First-principles data

| Crystal | Space group | Method | Theoretical excess of the least direct gap over the band gap in TASK [eV] |
|---|---|---|---|
| Li2P2S6 | C2/m | TASK | 0.37 |